First-principles data

Ca2LaPd9 in R-3m; r2SCAN meta-GGA; distance to the convex hull: 0.0 meV/atom; cohesive energy (E_coh): 4.42 eV atom⁻¹; density of states at the Fermi energy: 0.59 per eV per atom; unrenormalized Sommerfeld coefficient γ_0: 16.6 mJ/(mol K²); D_calc: 8.78 g/cm^3
Sc2NiIr3Si4 in P-4m2; r2SCAN meta-GGA; distance to the convex hull: 46 meV/atom; cohesive energy (E_coh): 6.23 eV atom⁻¹; density of states at the Fermi energy: 0.38 per eV per atom; unrenormalized Sommerfeld coefficient γ_0: 9.0 mJ/(mol K²); D_calc: 9.09 g/cm^3; ΔH_f (incl. SOC): -0.948 eV atom⁻¹
K4NaU3O12 in Im-3m; r2SCAN meta-GGA; distance to the convex hull: 24 meV/atom; cohesive energy (E_coh): 5.56 eV atom⁻¹; density of states at the Fermi energy: 0.52 per eV per atom; unrenormalized Sommerfeld coefficient γ_0: 24.4 mJ/(mol K²); D_calc: 5.59 g/cm^3; ΔH_f (incl. SOC): -2.863 eV atom⁻¹
Y3Rh5B2 in P4/mbm; r2SCAN meta-GGA; distance to the convex hull: 10 meV/atom; cohesive energy (E_coh): 6.02 eV atom⁻¹; density of states at the Fermi energy: 0.35 per eV per atom; unrenormalized Sommerfeld coefficient γ_0: 8.3 mJ/(mol K²); D_calc: 8.56 g/cm^3
Ti4Ta2C3Sb3 in C2/c; r2SCAN meta-GGA; distance to the convex hull: 62 meV/atom; cohesive energy (E_coh): 6.09 eV atom⁻¹; density of states at the Fermi energy: 0.50 per eV per atom; unrenormalized Sommerfeld coefficient γ_0: 14.2 mJ/(mol K²); D_calc: 8.68 g/cm^3; ΔH_f (incl. SOC): -0.664 eV atom⁻¹
Ca2InSbAs in P2_1/m; r²SCAN+rVV10; distance to the convex hull: 74 meV/atom; cohesive energy (E_coh): 3.54 eV atom⁻¹; density of states at the Fermi energy: 0.16 per eV per atom; unrenormalized Sommerfeld coefficient γ_0: 1.85 mJ/(mol K²); D_calc: 4.78 g/cm^3; ΔH_f (incl. SOC): -0.958 eV atom⁻¹
Ca2LaAlO in P4/mmm; r2SCAN meta-GGA; distance to the convex hull: 37 meV/atom; cohesive energy (E_coh): 4.35 eV atom⁻¹; density of states at the Fermi energy: 0.15 per eV per atom; unrenormalized Sommerfeld coefficient γ_0: 1.80 mJ/(mol K²); D_calc: 3.69 g/cm^3
CaThGa3 in Cmcm; r2SCAN meta-GGA; distance to the convex hull: 0.0 meV/atom; cohesive energy (E_coh): 3.97 eV atom⁻¹; density of states at the Fermi energy: 0.41 per eV per atom; unrenormalized Sommerfeld coefficient γ_0: 4.80 mJ/(mol K²); D_calc: 6.75 g/cm^3; ΔH_f (incl. SOC): -0.667 eV atom⁻¹
Zr2NbMn9 in R-3m; r2SCAN meta-GGA; distance to the convex hull: 112 meV/atom; cohesive energy (E_coh): 3.89 eV atom⁻¹; density of states at the Fermi energy: 0.74 per eV per atom; unrenormalized Sommerfeld coefficient γ_0: 21.0 mJ/(mol K²); D_calc: 6.83 g/cm^3
ScIrSb in Pnma; r2SCAN meta-GGA; distance to the convex hull: 87 meV/atom; cohesive energy (E_coh): 5.45 eV atom⁻¹; density of states at the Fermi energy: 0.42 per eV per atom; unrenormalized Sommerfeld coefficient γ_0: 2.94 mJ/(mol K²); D_calc: 10.24 g/cm^3; ΔH_f (incl. SOC): -0.871 eV atom⁻¹
WMoB2 in I-4m2; r2SCAN meta-GGA; distance to the convex hull: 0.0 meV/atom; cohesive energy (E_coh): 6.95 eV atom⁻¹; density of states at the Fermi energy: 0.31 per eV per atom; unrenormalized Sommerfeld coefficient γ_0: 2.88 mJ/(mol K²); D_calc: 12.13 g/cm^3; ΔH_f (incl. SOC): -0.445 eV atom⁻¹
CrAl2 in Cmcm; r2SCAN meta-GGA; distance to the convex hull: 84 meV/atom; cohesive energy (E_coh): 3.68 eV atom⁻¹; density of states at the Fermi energy: 0.29 per eV per atom; unrenormalized Sommerfeld coefficient γ_0: 2.04 mJ/(mol K²); D_calc: 4.15 g/cm^3
La6CoRh2 in P2_1/c; r2SCAN meta-GGA; distance to the convex hull: 54 meV/atom; cohesive energy (E_coh): 4.74 eV atom⁻¹; density of states at the Fermi energy: 1.01 per eV per atom; unrenormalized Sommerfeld coefficient γ_0: 21.51 mJ/(mol K²); D_calc: 6.81 g/cm^3
Hf3TiN2 in Amm2; r2SCAN meta-GGA; distance to the convex hull: 35 meV/atom; cohesive energy (E_coh): 6.91 eV atom⁻¹; density of states at the Fermi energy: 0.42 per eV per atom; unrenormalized Sommerfeld coefficient γ_0: 5.94 mJ/(mol K²); D_calc: 11.59 g/cm^3; ΔH_f (incl. SOC): -1.354 eV atom⁻¹
TmMg2 in P63/mmc; r2SCAN meta-GGA; distance to the convex hull: 0.0 meV/atom; density of states at the Fermi energy: 0.81 per eV per atom; unrenormalized Sommerfeld coefficient γ_0: 5.73 mJ/(mol K²); D_calc: 4.79 g/cm^3
BaAg4In2Al in R-3m; r2SCAN meta-GGA; distance to the convex hull: 120 meV/atom; cohesive energy (E_coh): 2.90 eV atom⁻¹; density of states at the Fermi energy: 0.34 per eV per atom; unrenormalized Sommerfeld coefficient γ_0: 6.32 mJ/(mol K²); D_calc: 7.29 g/cm^3
MgNiRuSi in F-43m; r2SCAN meta-GGA; distance to the convex hull: 95 meV/atom; cohesive energy (E_coh): 4.72 eV atom⁻¹; density of states at the Fermi energy: 0.41 per eV per atom; unrenormalized Sommerfeld coefficient γ_0: 3.92 mJ/(mol K²); D_calc: 7.09 g/cm^3
Y4Ru3Pt in Pmmm; r2SCAN meta-GGA; distance to the convex hull: 15 meV/atom; cohesive energy (E_coh): 5.70 eV atom⁻¹; density of states at the Fermi energy: 0.47 per eV per atom; unrenormalized Sommerfeld coefficient γ_0: 8.80 mJ/(mol K²); D_calc: 8.92 g/cm^3; ΔH_f (incl. SOC): -0.563 eV atom⁻¹
Ti4C3P in R-3m; r2SCAN meta-GGA; distance to the convex hull: 40 meV/atom; cohesive energy (E_coh): 6.64 eV atom⁻¹; density of states at the Fermi energy: 0.22 per eV per atom; unrenormalized Sommerfeld coefficient γ_0: 4.08 mJ/(mol K²); D_calc: 4.72 g/cm^3
Y5Co2Bi in I4/mcm; r2SCAN meta-GGA; distance to the convex hull: 55 meV/atom; cohesive energy (E_coh): 4.35 eV atom⁻¹; density of states at the Fermi energy: 0.51 per eV per atom; unrenormalized Sommerfeld coefficient γ_0: 9.68 mJ/(mol K²); D_calc: 6.32 g/cm^3; ΔH_f (incl. SOC): -0.301 eV atom⁻¹
La3YPd12 in P4/mmm; r2SCAN meta-GGA; distance to the convex hull: 1 meV/atom; cohesive energy (E_coh): 4.90 eV atom⁻¹; density of states at the Fermi energy: 0.24 per eV per atom; unrenormalized Sommerfeld coefficient γ_0: 9.0 mJ/(mol K²); D_calc: 10.17 g/cm^3
Mg3Rh2Ga2 in R-3m; r2SCAN meta-GGA; distance to the convex hull: 0.0 meV/atom; cohesive energy (E_coh): 3.65 eV atom⁻¹; density of states at the Fermi energy: 0.43 per eV per atom; unrenormalized Sommerfeld coefficient γ_0: 7.07 mJ/(mol K²); D_calc: 6.08 g/cm^3
K3Pu3SnSe8 in R-3m; r²SCAN+rVV10; distance to the convex hull: 31 meV/atom; cohesive energy (E_coh): 4.13 eV atom⁻¹; density of states at the Fermi energy: 0.52 per eV per atom; unrenormalized Sommerfeld coefficient γ_0: 18.4 mJ/(mol K²); D_calc: 5.69 g/cm^3; ΔH_f (incl. SOC): -1.520 eV atom⁻¹
Ti4Mo2C3Sb3 in C2/c; r2SCAN meta-GGA; distance to the convex hull: 57 meV/atom; cohesive energy (E_coh): 5.58 eV atom⁻¹; density of states at the Fermi energy: 0.45 per eV per atom; unrenormalized Sommerfeld coefficient γ_0: 12.7 mJ/(mol K²); D_calc: 7.31 g/cm^3; ΔH_f (incl. SOC): -0.539 eV atom⁻¹
CaNi4Ag in F-43m; r2SCAN meta-GGA; distance to the convex hull: 95 meV/atom; cohesive energy (E_coh): 3.94 eV atom⁻¹; density of states at the Fermi energy: 0.73 per eV per atom; unrenormalized Sommerfeld coefficient γ_0: 10.26 mJ/(mol K²); D_calc: 7.62 g/cm^3
BaNiSi3 in I4mm; r2SCAN meta-GGA; distance to the convex hull: 107 meV/atom; cohesive energy (E_coh): 4.50 eV atom⁻¹; density of states at the Fermi energy: 0.36 per eV per atom; unrenormalized Sommerfeld coefficient γ_0: 4.25 mJ/(mol K²); D_calc: 5.03 g/cm^3
Hf4GaP in P4/mcc; r2SCAN meta-GGA; distance to the convex hull: 30 meV/atom; cohesive energy (E_coh): 6.07 eV atom⁻¹; density of states at the Fermi energy: 0.36 per eV per atom; unrenormalized Sommerfeld coefficient γ_0: 5.10 mJ/(mol K²); D_calc: 12.16 g/cm^3; ΔH_f (incl. SOC): -0.791 eV atom⁻¹
AcAuZn in P63/mmc; r2SCAN meta-GGA; distance to the convex hull: 0.0 meV/atom; cohesive energy (E_coh): 3.51 eV atom⁻¹; density of states at the Fermi energy: 0.67 per eV per atom; unrenormalized Sommerfeld coefficient γ_0: 4.74 mJ/(mol K²); D_calc: 10.65 g/cm^3; ΔH_f (incl. SOC): -0.734 eV atom⁻¹
Ba2Au4Ga3Ge in P-4m2; r2SCAN meta-GGA; distance to the convex hull: 14 meV/atom; cohesive energy (E_coh): 3.62 eV atom⁻¹; density of states at the Fermi energy: 0.55 per eV per atom; unrenormalized Sommerfeld coefficient γ_0: 13.1 mJ/(mol K²); D_calc: 9.77 g/cm^3; ΔH_f (incl. SOC): -0.615 eV atom⁻¹
TiTa2Ru3 in P4/mmm; r2SCAN meta-GGA; distance to the convex hull: 53 meV/atom; cohesive energy (E_coh): 7.10 eV atom⁻¹; density of states at the Fermi energy: 0.81 per eV per atom; unrenormalized Sommerfeld coefficient γ_0: 11.46 mJ/(mol K²); D_calc: 12.94 g/cm^3; ΔH_f (incl. SOC): -0.521 eV atom⁻¹
FeRh6Pt in P-6m2; r2SCAN meta-GGA; distance to the convex hull: 61 meV/atom; cohesive energy (E_coh): 5.42 eV atom⁻¹; density of states at the Fermi energy: 1.09 per eV per atom; unrenormalized Sommerfeld coefficient γ_0: 20.48 mJ/(mol K²); D_calc: 13.01 g/cm^3; ΔH_f (incl. SOC): -0.047 eV atom⁻¹
K2AgSn3S8 in R3m; r²SCAN+rVV10; distance to the convex hull: 51 meV/atom; cohesive energy (E_coh): 3.54 eV atom⁻¹; density of states at the Fermi energy: 0.14 per eV per atom; unrenormalized Sommerfeld coefficient γ_0: 4.8 mJ/(mol K²); D_calc: 3.50 g/cm^3; ΔH_f (incl. SOC): -0.675 eV atom⁻¹